Computed values

Q: What does r2SCAN+rVV10 give for monoclinic ordered K1.5Li0.5PuS3 [C2/m]?
A: The electron mass (along a) is 6.0 m_e and the electron mass (along b) is 33 m_e.